Simulation summary

DFT (PBEsol) gives CoCrSeTe [P3m1] a conventional cell volume of 70.85 Å³ and a number of formula units Z of 1.
revPBE+D3 gives chalcopyrite AgGaS2 [I-42d] a cell volume of 336.0 Å³ and a number of formula units Z of 4.
AM05 predicts that Ag2AuIn [P4/mmm] has a cell volume (4 atoms) of 70.96 Å³.
r2SCAN meta-GGA predicts that BaBiInO6Rb [F-43m] has a conventional cell volume of 612.4 Å³ and a number of atoms in the cell of 40.
DFT (PBE) gives BiMn2O6Sc [R3] a volume of the conventional unit cell (hexagonal axes, 30 atoms) of 355.8 Å³.
DFT (PBEsol) gives cubic CTi a unit cell volume (8 atoms) of 79.52 Å³.
MACE-MPA-0 (machine-learned potential) gives Ga2SrZn [Cmcm] a volume of the unit cell (Z = 4) of 346.8 Å³ and a volume per atom of 21.68 Å³.
PET-MAD-S 1.6 (machine-learned potential) predicts that N3PZr [Amm2] has a volume of the unit cell (Z = 2) of 145.8 Å³.
PBE+D3 gives Au3Tm [Pmmn] a cell volume of 150.7 Å³ and a number of atoms in the cell of 8.
r2SCAN meta-GGA predicts that Cu3La3Pd [Imm2] has a unit-cell volume (14 atoms) of 334.3 Å³.
r2SCAN meta-GGA predicts that TaCo [P4/mmm] has a conventional cell volume (2 atoms) of 27.67 Å³ and a volume per atom of 13.83 Å³.
HSEsol predicts that Na3Mo3Sb2As [P21/m] has a unit cell volume (Z = 2) of 401.0 Å³ and a volume per atom of 22.28 Å³.